Calculated properties

half-Heusler MgCuBi; PET-OMAD-S (machine-learned potential); lowest zone-center optical phonon frequency (negative if imaginary): 139.2 cm^-1; α_V/3 (300 K): 21.49 ppm/°C; mode-averaged Grüneisen parameter at T = 300 K: 2.025; C_p at 300 K: 74.70 J/(mol K); standard entropy at 298.15 K: 116.73 J/(mol K)
L12 ZrAl3; PET-OMAD-S (machine-learned potential); lowest zone-center optical phonon frequency (negative if imaginary): 205.3 cm^-1; α_V/3 (300 K): 14.47 ppm/°C; mode-averaged Grüneisen parameter at T = 300 K: 1.870; C_p at 300 K: 92.28 J/(mol K); standard entropy at 298.15 K: 104.04 J/(mol K); vs expt.: ZrAl3 (tetragonal, I4/mmm): linear thermal expansion coefficient = 12.1 10⁻⁶/K
rhombohedral Ba2PI [R-3m]; DFT-PBEsol; lowest zone-center optical phonon frequency (negative if imaginary): 57.71 cm^-1; α_V/3 (300 K): 17.13 ppm/°C; mode-averaged Grüneisen parameter at T = 300 K: 1.413; C_p at 300 K: 99.40 J/(mol K); standard entropy at 298.15 K: 187.08 J/(mol K)
rhombohedral HgZnS2 [R3m]; DFT-PBEsol; lowest zone-center optical phonon frequency (negative if imaginary): 38.05 cm^-1; α_V/3 (300 K): 5.150 ppm/°C; mode-averaged Grüneisen parameter at T = 300 K: 0.595; C_p at 300 K: 92.48 J/(mol K); standard entropy at 298.15 K: 146.12 J/(mol K)